formula, symmetry, system, method, directionally averaged κ_L at 300 K from the r2SCAN phonon BTE with one element's mass altered [W/(m K)], largest principal value of the r2SCAN BTE lattice thermal conductivity tensor at 300 K with the mass of one element artificially altered [W/(m K)], "lattice thermal conductivity along the least conductive direction at 300 K (BTE, r2SCAN, one element's atomic mass modified) [W/(m K)]", ratio of maximum to minimum directional lattice thermal conductivity at 300 K from the Boltzmann transport equation with r2SCAN and an altered atomic mass for one element, "direction-averaged κ_L at 300 K without isotope scattering (r2SCAN phonon BTE, modified atomic mass for one element) [W/(m K)]", r²SCAN BTE mode-averaged phonon linewidth normalized by frequency at 300 K with mass substitution on one element [%]
MgCdSb4, F222, "temperature: 300, mass of: Mg, mass: 112.4", "Boltzmann equation in r2SCAN+rVV10, with Mg's mass set to 112.4", 1.60, 2.21, 1.29, 1.71, 1.61, 2.20
Zn₂CdMgTe₄, "I4̄, no. 82", "temperature: 300, mass of: Cd, mass: 24.3", "Boltzmann equation in r2SCAN+rVV10, with Cd's mass set to 24.3", 10.64, 10.70, 10.61, 1.01, 10.93, 1.13